r2SCAN meta-GGA gives Ni3Co2Th [Cmmm] a unit cell volume of 167.2 Å³, a number of formula units Z of 2 and a volume per atom of 13.93 Å³.
vdW-DF-cx predicts that demicheleite-(Br) (bismuth thiobromide) [Pnma] has a unit cell volume (Z = 4) of 319.9 Å³ and a volume per atom of 26.66 Å³.
r2SCAN meta-GGA predicts that Fe3ScSi2 [P6/mmm] has a unit cell volume (Z = 1) of 80.58 Å³.
GFN1-xTB (tight binding) predicts that MoWNb2S8 [Pmm2] (remark: doubtful: this method may have relaxed the cell to another structure than the given one) has a unit cell volume of 201.1 Å³ and a number of atoms in the cell of 12.